DFT results

formula  symmetry  system  method  result  expt.
tetragonal Rh2FeAl  P4/mmm, #123  -  r²SCAN  energy above hull 20 meV/atom; cohesive energy 5.49 eV/atom; states at Fermi level 0.38 per eV per atom; unenhanced Sommerfeld coefficient 3.60 mJ/(mol K²); density 9.01 g/cm³  -
Rh3Co3Ru2  P2/m  -  PBEsol+DMFT  electronic heat capacity coefficient γ 62.400 mJ/(mol K²)  -
rock-salt TiC  Fm-3m  -  PBEsol+DMFT  electronic heat capacity coefficient γ 0.666 mJ/(mol K²)  Sommerfeld coefficient 0.51 mJ/(mol K²) (B1 (NaCl type))
ZrTa2VS8  P2/m  -  PBEsol+DMFT  electronic heat capacity coefficient γ 48.49 mJ/(mol K²)  -
tetragonal MgZr2Pd3  P4/mmm, #123  -  r²SCAN  energy above hull 54 meV/atom; cohesive energy 4.87 eV/atom; states at Fermi level 0.69 per eV per atom; unenhanced Sommerfeld coefficient 9.78 mJ/(mol K²); density 8.19 g/cm³  -
tetragonal MgTi2O4  I4_1/a, #88  -  r2SCAN+U  vibrational entropy (50 K) 2.8 J/(mol K); vibrational entropy (100 K) 16.8 J/(mol K); vibrational entropy (200 K) 63.0 J/(mol K); vibrational entropy (298 K) 108.5 J/(mol K); vibrational entropy (600 K) 212.8 J/(mol K); vibrational entropy (1000 K) 297.5 J/(mol K)  -
tetragonal IrCo8  I4/mmm, #139  -  PBEsol+DMFT  electronic heat capacity coefficient γ 86.850 mJ/(mol K²)  -
tetragonal Zr2Co2In  P4/mbm, #127  -  a learned potential, harmonic, at constant volume, without any electrons' part, on a structure that the potential relaxed and DFT didn't  harmonic heat capacity at 298 K by a learned potential 119.5 J/(mol K)  -
monoclinic Na3RuO4  C2/m, #12  -  r²SCAN  isochoric heat capacity (50 K) 20.0 J/(mol K); isochoric heat capacity (100 K) 64.8 J/(mol K); isochoric heat capacity (200 K) 129.6 J/(mol K); isochoric heat capacity (298 K) 160.0 J/(mol K); isochoric heat capacity (600 K) 188.0 J/(mol K); isochoric heat capacity (1000 K) 195.2 J/(mol K)  -
tetragonal YNiGa3Ge  I4mm, #107  -  r²SCAN  energy above hull 24 meV/atom; cohesive energy 4.06 eV/atom; states at Fermi level 0.36 per eV per atom; unenhanced Sommerfeld coefficient 5.04 mJ/(mol K²); density 6.86 g/cm³  -
Ba2Au3As  Fmmm  -  r²SCAN  energy above hull 38 meV/atom; cohesive energy 3.78 eV/atom; states at Fermi level 0.31 per eV per atom; unenhanced Sommerfeld coefficient 4.38 mJ/(mol K²); density 9.26 g/cm³; formation energy with spin-orbit coupling -0.908 eV/atom  -
CaHfN2  R-3m  -  GGA-PBEsol  entropy at 298.15 K 77.32 J/(mol K)  -
cubic Ba4NpTa3O12  Im-3m, #229  -  r2SCAN+U  energy above hull 79 meV/atom; states at Fermi level 0.33 per eV per atom; unenhanced Sommerfeld coefficient 15.6 mJ/(mol K²); density 8.62 g/cm³; states at Fermi level with spin-orbit coupling 0.30 per eV per atom  -
tetragonal Ti3Pt4  I4/mmm, #139  cell parameters taken from Ti3Cu4  PBEsol+DMFT  electronic heat capacity coefficient γ 12.670 mJ/(mol K²)  -
tetragonal Ca4RhP  P4/mmm, #123  -  r²SCAN  energy above hull 81 meV/atom; cohesive energy 3.53 eV/atom; states at Fermi level 0.63 per eV per atom; unenhanced Sommerfeld coefficient 8.88 mJ/(mol K²); density 2.99 g/cm³  -
rhombohedral Hf3Zr3PtNi  R3, #146  -  PBEsol+DMFT  electronic heat capacity coefficient γ 24.624 mJ/(mol K²)  -
orthorhombic Li2PdBr5  Cmcm, #63  -  r2SCAN+rVV10  energy above hull 34 meV/atom; cohesive energy 2.90 eV/atom; states at Fermi level 0.08 per eV per atom; unenhanced Sommerfeld coefficient 1.52 mJ/(mol K²); density 4.21 g/cm³  -
cubic Eu3Ni4Ga4  I-43m, #217  -  r²SCAN  energy above hull 0.0 meV/atom; cohesive energy 3.82 eV/atom; states at Fermi level 0.75 per eV per atom; unenhanced Sommerfeld coefficient 19.4 mJ/(mol K²); density 7.91 g/cm³  -
tetragonal MnFe  P4/mmm, #123  -  PBEsol+DMFT  electronic heat capacity coefficient γ 11.602 mJ/(mol K²)  -
orthorhombic La4CoNi  Pmc2_1, #26  -  r2SCAN, quasi-harmonic to first order, at constant pressure, with the electrons' part, if any  heat capacity at constant pressure at 300 K by r2SCAN 151.2 J/(mol K)  -
Mg3Zn  Cmcm  -  r²SCAN  energy above hull 10 meV/atom; cohesive energy 1.70 eV/atom; states at Fermi level 0.34 per eV per atom; unenhanced Sommerfeld coefficient 3.20 mJ/(mol K²); density 2.88 g/cm³  Mg3Zn (amorphous): density 2.65 g/cm³ (metallic glass)
Li3TbAs2  P-3m1  -  PET-OMat corrected by r2SCAN, by thermodynamic integration  melting point by a potential corrected by DFT 1673 K; heat of fusion by a potential corrected by DFT 106.2 kJ/mol; change of volume on melting by a potential corrected by DFT 14.3 %  -
monoclinic TaV2N (001)  C2/m, #12  t_film = 8.4 Å  PBEsol+DMFT  electronic heat capacity coefficient γ 22.912 mJ/(mol K²)  -
hexagonal LaMnO3 (lanthanum manganite)  P6_3/mmc, #194  -  r2SCAN+U  energy above hull 109 meV/atom; states at Fermi level 0.017 per eV per atom; unenhanced Sommerfeld coefficient 0.20 mJ/(mol K²); density 5.61 g/cm³  LaMnO3 (pseudocubic distorted perovskite, Pnma): density 6.89 g/cm³ (calculated from crystal structure)